Simulation summary

Calculations on monoclinic Cs1 K1 S1 Se2 Sn1 in C2/m, No. 12 with r²SCAN+rVV10 yield an average Cs Bader charge of 0.80 e, an average K Bader charge of 0.83 e, an average Sn Bader charge of 1.38 e, an average Se Bader charge of -1.00 e and an average S Bader charge of -1.02 e.
Calculations on monoclinic Lu2 Mo1 O6 in C2/c, No. 15 with r2SCAN yield an average Lu Bader charge of 2.25 e, an average Mo Bader charge of 2.80 e and an average O Bader charge of -1.22 e.
Calculations on tetragonal Al2 Mg1 Pt9 in P4/mmm, No. 123 with r2SCAN yield an average Mg Bader charge of 1.66 e, an average Pt Bader charge of -0.67 e and an average Al Bader charge of 2.17 e.
With r²SCAN+rVV10, we obtain for triclinic C6H10O3 in P-1, No. 2 an average C Bader charge of 0.24 e, an average H Bader charge of 0.23 e and an average O Bader charge of -1.25 e.
With r2SCAN, we obtain for monoclinic Al2 La8 Si1 in C2/m, No. 12 an average La Bader charge of 0.67 e, an average Al Bader charge of -1.69 e and an average Si Bader charge of -1.96 e.
Calculations on SnS in P212121 with r²SCAN+rVV10 yield an average Sn Bader charge of 1.02 e and an average S Bader charge of -1.02 e.
Calculations on tetragonal ordered Sc2Ga2.5Al0.5 in P4/m, No. 83 with r2SCAN yield an average Sc Bader charge of 1.47 e, an average Ga Bader charge of -1.30 e and an average Al Bader charge of 0.59 e.
Calculations on C20H14F2O3 in P-1 with r²SCAN+rVV10 yield an average C Bader charge of 0.19 e, an average H Bader charge of 0.09 e, an average O Bader charge of -1.19 e and an average F Bader charge of -0.69 e.
Calculations on tetragonal Ru3 W1 in I4/mmm, No. 139 with r2SCAN yield an average W Bader charge of 0.87 e and an average Ru Bader charge of -0.29 e.
Calculations on rhombohedral Al7 La6 in R-3m, No. 166 with r2SCAN yield an average La Bader charge of 0.74 e and an average Al Bader charge of -0.63 e.
With r²SCAN+rVV10, we obtain for CsNaThBr6 in P-31c an average Cs Bader charge of 0.87 e, an average Na Bader charge of 0.88 e, an average Th Bader charge of 2.47 e and an average Br Bader charge of -0.70 e.
Calculations on tetragonal Pb1 Pd5 Sb1 in P4/mmm, No. 123 with r2SCAN yield an average Pd Bader charge of -0.24 e, an average Pb Bader charge of 0.59 e and an average Sb Bader charge of 0.61 e.
Calculations on Y3Mg3PdPt2 in P-62m with r2SCAN yield an average Y Bader charge of 1.65 e, an average Mg Bader charge of 1.39 e, an average Pd Bader charge of -3.30 e and an average Pt Bader charge of -2.90 e.
With r2SCAN, we obtain for orthorhombic La1 Ni1 Pt1 Y1 in Amm2, No. 38 an average La Bader charge of 1.29 e, an average Y Bader charge of 1.65 e, an average Ni Bader charge of -1.11 e and an average Pt Bader charge of -1.83 e.
With r2SCAN, we obtain for orthorhombic Fe2 Sn2 Sr1 in Pmmn, No. 59 an average Sr Bader charge of 1.38 e, an average Fe Bader charge of 0.04 e and an average Sn Bader charge of -0.73 e.
Calculations on tetragonal Ag1 Ca1 P1 in P4/nmm, No. 129 with r2SCAN yield an average Ca Bader charge of 1.42 e, an average Ag Bader charge of 0.02 e and an average P Bader charge of -1.44 e.
With r²SCAN+rVV10, we obtain for triclinic C8H14N4O4 in P-1, No. 2 an average C Bader charge of 0.71 e, an average H Bader charge of 0.34 e, an average O Bader charge of -1.28 e and an average N Bader charge of -1.35 e.
With r2SCAN, we obtain for orthorhombic Gd1 S3 Sc1 in Pnma, No. 62 an average Gd Bader charge of 1.97 e, an average Sc Bader charge of 1.87 e and an average S Bader charge of -1.28 e.
Calculations on rhombohedral Hf1 Mg1 O12 S3 in R3c, No. 161 with r2SCAN yield an average Mg Bader charge of 1.81 e, an average Hf Bader charge of 2.86 e, an average S Bader charge of 4.17 e and an average O Bader charge of -1.43 e.
With r2SCAN, we obtain for monoclinic ordered Au3In0.5Al0.5 in C2/m, No. 12 an average Au Bader charge of -0.48 e, an average In Bader charge of 0.92 e and an average Al Bader charge of 1.96 e.
With r²SCAN+U, we obtain for monoclinic Ba2 F8 W1 in C2/m, No. 12 an average Ba Bader charge of 1.75 e, an average W Bader charge of 2.76 e and an average F Bader charge of -0.78 e.
With r2SCAN, we obtain for orthorhombic Ga3 Mg3 Ni2 in Cmcm, No. 63 an average Mg Bader charge of 1.57 e, an average Ni Bader charge of -1.13 e and an average Ga Bader charge of -0.82 e.
Calculations on monoclinic Cu3 N3 Sc2 Ti4 in C2/c, No. 15 with r2SCAN yield an average Sc Bader charge of 1.60 e, an average Ti Bader charge of 1.46 e, an average Cu Bader charge of -1.12 e and an average N Bader charge of -1.89 e.
With r2SCAN, we obtain for LiY2Ti2O5S2 in Immm an average Li Bader charge of 0.90 e, an average Y Bader charge of 2.13 e, an average Ti Bader charge of 2.15 e, an average O Bader charge of -1.35 e and an average S Bader charge of -1.34 e.